Crystal, Space group, Method, Result, experiment
rock-salt EuTe, -, r2SCAN+rVV10, vibrational entropy at 50 K 17.8 J/(mol K); vibrational entropy at 100 K 43.4 J/(mol K); vibrational entropy at 200 K 75.2 J/(mol K); vibrational entropy at 298 K 94.8 J/(mol K); vibrational entropy at 600 K 129.2 J/(mol K); vibrational entropy at 1000 K 154.6 J/(mol K), "standard entropy = 113.8 J/(mol K) (rock-salt, 298 K)"
ZnVO3, Pnma, PBEsol+DMFT, Sommerfeld coefficient 28.855 mJ/(mol K²), -